DFT results

| Formula | Space group | Theory | Remark | Result |
|---|---|---|---|---|
| Ag1 Pd1 V2 | P4/mmm | r²SCAN+SOC | - | cell volume V (4 atoms) 57.76 Å³; volume per atom 14.44 Å³ |
| Cd1 Li2 S4 Sn1 | Pmn2₁ | DFT-HSE06 | - | cell volume V (Z = 2) 365.6 Å³ |
| Hg4 S1 Te5 Zn2 | P3m1 | DFT-r2SCAN | - | cell volume V (Z = 1) 377.6 Å³ |
| H1 In1 O2 | Pmn2₁ | PET-MAD-S 1.6 (machine-learned potential) | - | cell volume V 79.95 Å³; number of atoms in the cell 8; volume per atom 9.994 Å³ |
| Bi2 Ge2 Se2 Te3 | Cm | DFT-PBEsol | - | cell volume V 528.8 Å³; number of formula units Z 2 |
| Ir1 Pd1 Sc2 | P4/mmm | DFT-r2SCAN | - | cell volume V (Z = 1) 68.56 Å³; volume per atom 17.14 Å³ |
| CdAl₂O₄ (cadmium aluminate) | Pnma | DFT-r2SCAN | - | cell volume V (Z = 4) 263.2 Å³; volume per atom 9.400 Å³ |
| F4 Li1 Mn1 | C2/c | r²SCAN+U+rVV10 | - | cell volume V 253.7 Å³; number of atoms in the cell 24 |
| CH4N2O | Pnma | PET-OMat-S+D3(BJ) (machine-learned potential) | doubtful: it relaxed to a cell whose proportions differ from the given one's by over 8% | cell volume V 268.3 Å³; number of atoms in the cell 32 |
| Hf1 N1 W2 | Cmmm | r²SCAN-L | - | cell volume V 117.8 Å³; number of atoms in the cell 8 |
| In2 Se2 Te1 | I4₁md | DFT-r2SCAN | - | cell volume V 705.8 Å³; number of atoms in the cell 20 |
| zinc-blende aluminum phosphide | - | LAK | - | cell volume V (Z = 4) 166.2 Å³; volume per atom 20.77 Å³ |
| Ni1 Pd5 V2 | I4/mmm | r²SCAN+rVV10 | doubtful | cell volume V (16 atoms) 222.4 Å³; volume per atom 13.90 Å³ |
| Ge2 Hg1 O7 Tl1 | Imma | DFT-r2SCAN | - | cell volume V (Z = 4) 494.1 Å³; volume per atom 11.23 Å³ |
| Be2 I5 Rb1 | P31m | r²SCAN+rVV10 | - | cell volume V 282.1 Å³; number of atoms in the cell 8; volume per atom 35.26 Å³ |
| Ir3 Nb1 | Pm3̄m | DFT-r2SCAN | - | cell volume V (Z = 1) 59.28 Å³ |
| Cd1 Co2 Ga1 Ir2 Ti2 | P4̄m2 | OFR2 | - | cell volume V 110.2 Å³; number of atoms in the cell 8; volume per atom 13.77 Å³ |
| B1 Br1 N2 Sr2 | R3̄m | DFT-HSE06 | - | cell volume V (hexagonal axes) 392.2 Å³; number of atoms in the cell 18 |
| body-centered tetragonal indium | - | MACE-MPA-0 (machine-learned potential) | doubtful | cell volume V 54.42 Å³; number of atoms in the cell 2; volume per atom 27.21 Å³ |
| Na2LiIrBr6 | P-3m1 | rev-vdW-DF2 | - | cell volume V 286.7 Å³; number of formula units Z 1; volume per atom 28.67 Å³ |
| B4 In1 P4 Sb1 | Imm2 | PET-OMAD-S (machine-learned potential) | - | cell volume V (Z = 2) 298.5 Å³ |
| Cl7 Cs3 Mg2 | I4/mmm | r²SCAN+rVV10 | - | cell volume V 684.5 Å³; number of atoms in the cell 24 |
| Gd2 In1 Ru2 | Immm | DFT-r2SCAN | - | cell volume V 217.4 Å³; number of formula units Z 2; volume per atom 21.74 Å³ |
| BN (boron nitride) | P6₃/mmc | MS2 | - | cell volume V (Z = 2) 21.28 Å³ |
| Mo1 Nb1 | Amm2 | DFT-r2SCAN | - | cell volume V (16 atoms) 266.4 Å³ |
| LiGaSi₂O₆ clinopyroxene | C2/c | DFT-r2SCAN | - | cell volume V (40 atoms) 406.4 Å³ |
| Al6 As7 B1 | R3m | GFN1-xTB (tight binding) | - | cell volume V (hexagonal axes) 859.7 Å³; number of atoms in the cell 42 |
| Cs2 Mg1 Pb1 | Cmcm | MACE-MPA-0 (machine-learned potential) | - | cell volume V 791.5 Å³; number of formula units Z 4 |
| Mn1 Nb1 Te4 | P2/m | r²SCAN+rVV10 | - | cell volume V (6 atoms) 166.2 Å³; volume per atom 27.70 Å³ |
| Tl | Im-3m | DFT-PBEsol | - | cell volume V 57.11 Å³; number of atoms in the cell 2 |
| MgGeAs2 | I-42d | LAK | - | cell volume V (16 atoms) 409.2 Å³ |
| O4 Ta1 Ti1 | I4₁md | r²SCAN+rVV10 | - | cell volume V (24 atoms) 270.0 Å³; volume per atom 11.25 Å³ |